Computed values

formula  symmetry  method  result
BaY2AgAu2In3  Amm2  r2SCAN meta-GGA  permittivity at 633 nm (ε1) -3.7; permittivity at 633 nm (ε2) 19
YIrSi  Pnma, no. 62  r2SCAN+rVV10  energy of formation -1.14 eV per atom